Computed values

## monoclinic Ti6P2O (C2/m)
SevenNet-0 (machine-learned potential) results
unit cell volume: 252.2 Å³
number of formula units Z: 2

## trigonal Sn2S3Te (P3m1)
rev-vdW-DF2 results
volume of the unit cell: 153.4 Å³
number of formula units Z: 1

## tetragonal beryllium iodide (I41/acd)
MS2 results
unit cell volume: 3474 Å³
number of formula units Z: 32

## orthorhombic ScAlTe3 (Cmc21)
r²SCAN+D3(BJ) results
unit cell volume (Z = 4): 626.5 Å³

## cubic titania (Fm-3m)
LDA+U results
unit-cell volume: 106.6 Å³
number of atoms in the cell: 12

## Sr2CuO3 (Immm)
HSE06 results
unit cell volume (Z = 2): 173.8 Å³

## rhombohedral W3Ta2 (R-3m)
SevenNet-l3i5 (machine-learned potential) results
volume of the unit cell (hexagonal axes, 15 atoms): 251.0 Å³

## hexagonal Ge3Sn3N8 (P-6)
PET-MAD-S 1.6 (machine-learned potential) results
conventional cell volume: 200.7 Å³
number of atoms in the cell: 14

## cubic Cr3Ni (Pm-3n)
LDA results
unit cell volume: 85.35 Å³
number of atoms in the cell: 8
volume per atom: 10.67 Å³

## wurtzite MgSe (P63mc)
PET-OMat-S (machine-learned potential) results
unit-cell volume: 107.8 Å³
number of atoms in the cell: 4
volume per atom: 26.95 Å³

## rhombohedral BaSrNi6 (R-3m)
PBEsol results
volume of the conventional unit cell (hexagonal axes): 434.6 Å³
number of formula units Z: 3

## monoclinic CoGaSb2 (P21)
r²SCAN+rVV10 results
cell volume V (80 atoms): 1660 Å³

## orthorhombic ZnAlF5 (Immm)
r2SCAN results
cell volume V: 160.9 Å³
number of formula units Z: 2

## orthorhombic CrNiSi (Pnma)
r2SCAN results
cell volume V (Z = 4): 147.6 Å³

## tetragonal Nb2Cr4C3 (P4/nmm)
r2SCAN results
unit cell volume (Z = 8): 848.2 Å³
volume per atom: 11.78 Å³

## rhombohedral Zr3C2 (R-3m)
r2SCAN results
unit cell volume (hexagonal axes): 236.0 Å³
number of atoms in the cell: 15

## orthorhombic Ba3HfTi2O9 (Amm2)
PBEsol results
unit cell volume (Z = 2): 400.0 Å³

## LiFeS2 (P1)
r2SCAN results
volume of the unit cell (20 atoms): 394.4 Å³
volume per atom: 19.72 Å³

## InAlPAs (Pmm2)
PET-OMAD-S (machine-learned potential) results
volume of the conventional unit cell: 96.13 Å³
number of formula units Z: 1

## monoclinic HfZr5N6 (C2/m)
LDA results
volume of the conventional unit cell (Z = 2): 277.6 Å³

## tetragonal Cs5KAsI3 (P4/nmm)
r2SCAN results
cell volume V: 917.8 Å³
number of formula units Z: 2
volume per atom: 45.89 Å³

## beta-yttrium trialuminide
r2SCAN results
unit-cell volume (hexagonal axes): 697.3 Å³
number of atoms in the cell: 36

## monoclinic Ba2PtRhO6 (C2/m)
r2SCAN results
unit cell volume (40 atoms): 557.6 Å³

## rock-salt zirconium mononitride (Fm-3m)
PBEsol results
volume of the unit cell (Z = 4): 93.89 Å³
volume per atom: 11.74 Å³